Simulation summary

formula, symmetry, method, result
C26H24Br2CoN4O8, P-1, r²SCAN+rVV10, N 2p orbital occupancy per atom 3.7; occupied N 2p band center relative to the valence band maximum -5.93 eV; H 1s orbital occupancy per atom 0.6; occupied H 1s band center relative to the valence band maximum -7.22 eV; Co 3d orbital occupancy per atom 7.2; occupied Co 3d band center relative to the valence band maximum -1.77 eV
ZnFeP2O7, P21/c, r²SCAN+U, O 2p orbital occupancy per atom 5.0; occupied O 2p band center relative to the valence band maximum -4.75 eV
Y3RhAu, P21/c, r²SCAN, Y 4d orbital occupancy per atom 2.0; EF-referenced center of mass of the occupied Y 4d partial DOS -1.95 eV; Rh 4d orbital occupancy per atom 8.5; EF-referenced center of mass of the occupied Rh 4d partial DOS -2.63 eV; Au 5d orbital occupancy per atom 9.5; EF-referenced center of mass of the occupied Au 5d partial DOS -5.18 eV
LaCu4Al2, I4/mmm, r²SCAN, La 5d orbital occupancy per atom 2.7; EF-referenced center of mass of the occupied La 5d partial DOS -2.76 eV; La 4f orbital occupancy per atom 0.2; EF-referenced center of mass of the occupied La 4f partial DOS -2.29 eV; Cu 3d orbital occupancy per atom 9.7; EF-referenced center of mass of the occupied Cu 3d partial DOS -3.37 eV
Ba2MnNbS6, R-3m, r²SCAN, Ba 5p orbital occupancy per atom 6.0; EF-referenced center of mass of the occupied Ba 5p partial DOS -12.98 eV; Mn 3d orbital occupancy per atom 5.3; EF-referenced center of mass of the occupied Mn 3d partial DOS -3.44 eV; Nb 4d orbital occupancy per atom 3.8; S 3p orbital occupancy per atom 4.9
Hf2(PO4)2(SeO4), Cc, r²SCAN, Hf 5d orbital occupancy per atom 1.7; occupied Hf 5d band center relative to the valence band maximum -4.06 eV; P 3p orbital occupancy per atom 1.0; occupied P 3p band center relative to the valence band maximum -4.94 eV; Se 4p orbital occupancy per atom 1.3; occupied Se 4p band center relative to the valence band maximum -6.61 eV
La4PdAgAu2, R-3m, r²SCAN, Ag 4d orbital occupancy per atom 9.7; EF-referenced center of mass of the occupied Ag 4d partial DOS -5.01 eV; Au 5d orbital occupancy per atom 9.5; EF-referenced center of mass of the occupied Au 5d partial DOS -4.89 eV
Zr2GaC, R-3m, r²SCAN, Zr 4d orbital occupancy per atom 2.9; EF-referenced center of mass of the occupied Zr 4d partial DOS -2.55 eV; Ga 4s orbital occupancy per atom 1.3; EF-referenced center of mass of the occupied Ga 4s partial DOS -5.92 eV; Ga 4p orbital occupancy per atom 2.2; EF-referenced center of mass of the occupied Ga 4p partial DOS -2.00 eV
La5Ru2In, I4/mcm, r²SCAN, La 5d orbital occupancy per atom 2.1; EF-referenced center of mass of the occupied La 5d partial DOS -1.83 eV; La 4f orbital occupancy per atom 0.2; EF-referenced center of mass of the occupied La 4f partial DOS -1.49 eV; Ru 4d orbital occupancy per atom 7.4; EF-referenced center of mass of the occupied Ru 4d partial DOS -2.02 eV
Ca3Zr2TaN6, C2/m, r²SCAN, Zr 4d orbital occupancy per atom 2.2; EF-referenced center of mass of the occupied Zr 4d partial DOS -4.49 eV; Ta 5d orbital occupancy per atom 2.8; EF-referenced center of mass of the occupied Ta 5d partial DOS -4.96 eV; N 2p orbital occupancy per atom 4.4; EF-referenced center of mass of the occupied N 2p partial DOS -4.10 eV
Tl2GaNp3O12, P-1, r²SCAN+U, Ga 4p orbital occupancy per atom 0.7; occupied Ga 4p band center relative to the valence band maximum -4.07 eV; Np 6d orbital occupancy per atom 1.7; occupied Np 6d band center relative to the valence band maximum -3.45 eV; Np 5f orbital occupancy per atom 3.5; occupied Np 5f band center relative to the valence band maximum -1.72 eV
Zr12ZnIn3, P4/mmm, r²SCAN, In 5p orbital occupancy per atom 2.5; EF-referenced center of mass of the occupied In 5p partial DOS -2.31 eV
SrLaMnFeO6, Cm, r²SCAN+U, Fe 3d orbital occupancy per atom 5.6; occupied Fe 3d band center relative to the valence band maximum -5.95 eV; O 2p orbital occupancy per atom 5.0; occupied O 2p band center relative to the valence band maximum -2.63 eV
La2IrPt, P-3m1, r²SCAN, Pt 5d orbital occupancy per atom 8.9; EF-referenced center of mass of the occupied Pt 5d partial DOS -3.53 eV
Mg4InGa, P4/mmm, r²SCAN, Ga 4p orbital occupancy per atom 3.9; EF-referenced center of mass of the occupied Ga 4p partial DOS -1.80 eV
La2Pd4InP3, P-4m2, r²SCAN, La 5d orbital occupancy per atom 2.1; EF-referenced center of mass of the occupied La 5d partial DOS -2.71 eV; La 4f orbital occupancy per atom 0.2; EF-referenced center of mass of the occupied La 4f partial DOS -2.13 eV; Pd 4d orbital occupancy per atom 9.2; EF-referenced center of mass of the occupied Pd 4d partial DOS -3.51 eV
La2Rh3AlSi4, P-4m2, r²SCAN, Al 3p orbital occupancy per atom 2.1; EF-referenced center of mass of the occupied Al 3p partial DOS -4.20 eV; Si 3p orbital occupancy per atom 2.8; EF-referenced center of mass of the occupied Si 3p partial DOS -3.34 eV
Cs2RbCoF6, Immm, r²SCAN+U, Cs 5p orbital occupancy per atom 6.0; occupied Cs 5p band center relative to the valence band maximum -5.45 eV; Rb 4p orbital occupancy per atom 6.0; occupied Rb 4p band center relative to the valence band maximum -7.72 eV; Co 3d orbital occupancy per atom 6.6; occupied Co 3d band center relative to the valence band maximum -4.15 eV
NiPdCuGa, F-43m, r²SCAN, Ga 4s orbital occupancy per atom 1.2; EF-referenced center of mass of the occupied Ga 4s partial DOS -7.48 eV; Ga 4p orbital occupancy per atom 2.5; EF-referenced center of mass of the occupied Ga 4p partial DOS -4.08 eV
Nd3Au3Sb4, I-43d, r²SCAN+rVV10, Nd 5d orbital occupancy per atom 2.2; occupied Nd 5d band center relative to the valence band maximum -2.51 eV; Au 5d orbital occupancy per atom 9.6; occupied Au 5d band center relative to the valence band maximum -5.06 eV; Sb 5s orbital occupancy per atom 1.6; occupied Sb 5s band center relative to the valence band maximum -9.13 eV
Rb2PaNp2Se6, C2/m, r²SCAN+rVV10, Np 5f orbital occupancy per atom 4.2; occupied Np 5f band center relative to the valence band maximum -0.90 eV; Se 4p orbital occupancy per atom 4.6; occupied Se 4p band center relative to the valence band maximum -3.05 eV
KNaOsO4, I-4, r²SCAN, K 3p orbital occupancy per atom 6.0; occupied K 3p band center relative to the valence band maximum -12.93 eV; Os 5d orbital occupancy per atom 5.1; occupied Os 5d band center relative to the valence band maximum -5.37 eV; O 2p orbital occupancy per atom 4.8; occupied O 2p band center relative to the valence band maximum -3.68 eV
titanium monoantimonide (TiSb), P213, r²SCAN, Ti 3d orbital occupancy per atom 3.1; EF-referenced center of mass of the occupied Ti 3d partial DOS -1.64 eV; Sb 5s orbital occupancy per atom 1.6; EF-referenced center of mass of the occupied Sb 5s partial DOS -9.96 eV; Sb 5p orbital occupancy per atom 3.6; EF-referenced center of mass of the occupied Sb 5p partial DOS -3.62 eV
C15H19N, P-1, r²SCAN+rVV10, C 2p orbital occupancy per atom 2.9; occupied C 2p band center relative to the valence band maximum -4.90 eV; H 1s orbital occupancy per atom 0.7; occupied H 1s band center relative to the valence band maximum -5.48 eV; N 2p orbital occupancy per atom 3.4; occupied N 2p band center relative to the valence band maximum -3.57 eV
zinc(II) fluoride (ZnF2), P42/nmc, r²SCAN, Zn 3d orbital occupancy per atom 10; occupied Zn 3d band center relative to the valence band maximum -2.74 eV; F 2p orbital occupancy per atom 5.8; occupied F 2p band center relative to the valence band maximum -2.41 eV
Ag2GeO2F2, C2/m, r²SCAN, O 2p orbital occupancy per atom 5.0; occupied O 2p band center relative to the valence band maximum -2.87 eV; F 2p orbital occupancy per atom 5.6; occupied F 2p band center relative to the valence band maximum -4.15 eV
La2Pt8As, Amm2, r²SCAN, La 5d orbital occupancy per atom 2.0; EF-referenced center of mass of the occupied La 5d partial DOS -3.38 eV; La 4f orbital occupancy per atom 0.2; EF-referenced center of mass of the occupied La 4f partial DOS -2.33 eV; Pt 5d orbital occupancy per atom 8.9; EF-referenced center of mass of the occupied Pt 5d partial DOS -3.44 eV
C14H6Br4F4I2N6, P-1, r²SCAN+rVV10, I 5p orbital occupancy per atom 4.8; occupied I 5p band center relative to the valence band maximum -2.28 eV; Br 4p orbital occupancy per atom 5.0; occupied Br 4p band center relative to the valence band maximum -2.90 eV; F 2p orbital occupancy per atom 5.2; occupied F 2p band center relative to the valence band maximum -7.00 eV
Y8NiSn2, C2/m, r²SCAN, Sn 5p orbital occupancy per atom 3.2; EF-referenced center of mass of the occupied Sn 5p partial DOS -2.33 eV
BaCa2Au2, I4/mmm, r²SCAN, Ba 5p orbital occupancy per atom 6.0; EF-referenced center of mass of the occupied Ba 5p partial DOS -14.51 eV; Au 5d orbital occupancy per atom 9.8; EF-referenced center of mass of the occupied Au 5d partial DOS -4.80 eV
Fr5CuO2Se, P4/mmm, r²SCAN+rVV10, Cu 3d orbital occupancy per atom 9.5; occupied Cu 3d band center relative to the valence band maximum -1.99 eV; O 2p orbital occupancy per atom 5.3; occupied O 2p band center relative to the valence band maximum -2.27 eV; Se 4p orbital occupancy per atom 5.3; occupied Se 4p band center relative to the valence band maximum -1.56 eV
Sr6PS4, Cmcm, r²SCAN+rVV10, P 3p orbital occupancy per atom 4.9; EF-referenced center of mass of the occupied P 3p partial DOS -2.31 eV; S 3p orbital occupancy per atom 5.4; EF-referenced center of mass of the occupied S 3p partial DOS -4.16 eV